Calculations on Na3HfV2Se6 (C2/m) with r2SCAN yield a mean Bader basin volume V_Bader of Na of 9.3 Å^3, a mean Bader basin volume V_Bader of Hf of 13.1 Å^3, a mean Bader basin volume V_Bader of V of 11.5 Å^3 and a mean Bader basin volume V_Bader of Se of 32.7 Å^3. Calculations on Zn8ZrSc2 (Immm) with r2SCAN yield a mean Bader basin volume V_Bader of Sc of 11.4 Å^3, a mean Bader basin volume V_Bader of Zr of 16.9 Å^3 and a mean Bader basin volume V_Bader of Zn of 17.4 Å^3. Calculations on MnAg4Y3S8 (C2/m) with r2SCAN yield a mean Bader basin volume V_Bader of Ag of 19.4 Å^3, a mean Bader basin volume V_Bader of Y of 14.3 Å^3, a mean Bader basin volume V_Bader of Mn of 11.4 Å^3 and a mean Bader basin volume V_Bader of S of 25.4 Å^3. Calculations on ReSbOF10 (Cmmm) with r²SCAN+rVV10 yield a mean Bader basin volume V_Bader of Re of 8.4 Å^3, a mean Bader basin volume V_Bader of Sb of 8.4 Å^3, a mean Bader basin volume V_Bader of O of 15.0 Å^3 and a mean Bader basin volume V_Bader of F of 15.6 Å^3. With r2SCAN, we obtain for MnRhIr4 (C2/m) a mean Bader basin volume V_Bader of Mn of 9.2 Å^3, a mean Bader basin volume V_Bader of Rh of 13.4 Å^3 and a mean Bader basin volume V_Bader of Ir of 15.3 Å^3. Calculations on GaPdIrMg (Pmmm) with r2SCAN yield a mean Bader basin volume V_Bader of Mg of 4.8 Å^3, a mean Bader basin volume V_Bader of Ir of 22.2 Å^3, a mean Bader basin volume V_Bader of Pd of 18.9 Å^3 and a mean Bader basin volume V_Bader of Ga of 11.7 Å^3. Calculations on SrTlLiO3 (P2_1/m) with r2SCAN yield a mean Bader basin volume V_Bader of Li of 2.6 Å^3, a mean Bader basin volume V_Bader of Tl of 16.5 Å^3, a mean Bader basin volume V_Bader of Sr of 17.0 Å^3 and a mean Bader basin volume V_Bader of O of 15.6 Å^3. With r2SCAN, we obtain for Ga3Ag2Ca (C2/m) a mean Bader basin volume V_Bader of Ca of 14.1 Å^3, a mean Bader basin volume V_Bader of Ag of 22.6 Å^3 and a mean Bader basin volume V_Bader of Ga of 19.1 Å^3. With r2SCAN, we obtain for V2WMn3 (P4/mmm) a mean Bader basin volume V_Bader of V of 11.3 Å^3, a mean Bader basin volume V_Bader of W of 16.9 Å^3 and a mean Bader basin volume V_Bader of Mn of 13.5 Å^3. With r2SCAN, we obtain for ZnAg2Pt5B2 (P4/mbm) a mean Bader basin volume V_Bader of Pt of 17.2 Å^3, a mean Bader basin volume V_Bader of Ag of 14.6 Å^3, a mean Bader basin volume V_Bader of Zn of 10.7 Å^3 and a mean Bader basin volume V_Bader of B of 6.1 Å^3. With r²SCAN+rVV10, we obtain for AmZnFrSe3 (Cmcm) a mean Bader basin volume V_Bader of Fr of 42.4 Å^3, a mean Bader basin volume V_Bader of Zn of 14.5 Å^3, a mean Bader basin volume V_Bader of Am of 20.9 Å^3 and a mean Bader basin volume V_Bader of Se of 36.9 Å^3. With r²SCAN+rVV10, we obtain for NaCs3Sb2 (C2/c) a mean Bader basin volume V_Bader of Cs of 41.9 Å^3, a mean Bader basin volume V_Bader of Na of 12.1 Å^3 and a mean Bader basin volume V_Bader of Sb of 58.2 Å^3. With r2SCAN, we obtain for Pd5VP (P4/mmm) a mean Bader basin volume V_Bader of V of 10.5 Å^3, a mean Bader basin volume V_Bader of Pd of 16.2 Å^3 and a mean Bader basin volume V_Bader of P of 12.4 Å^3. Calculations on Pd3MgCa4 (I4/mcm) with r2SCAN yield a mean Bader basin volume V_Bader of Ca of 15.2 Å^3, a mean Bader basin volume V_Bader of Mg of 8.9 Å^3 and a mean Bader basin volume V_Bader of Pd of 39.1 Å^3. With r2SCAN, we obtain for Co4SnSb12 (Im-3) a mean Bader basin volume V_Bader of Co of 13.5 Å^3, a mean Bader basin volume V_Bader of Sn of 24.4 Å^3 and a mean Bader basin volume V_Bader of Sb of 25.3 Å^3. Calculations on C6H10Cl4N2Pt (P21/c) with r²SCAN+rVV10 yield a mean Bader basin volume V_Bader of N of 17.2 Å^3, a mean Bader basin volume V_Bader of H of 6.2 Å^3, a mean Bader basin volume V_Bader of Pt of 13.6 Å^3, a mean Bader basin volume V_Bader of C of 9.5 Å^3 and a mean Bader basin volume V_Bader of Cl of 30.5 Å^3.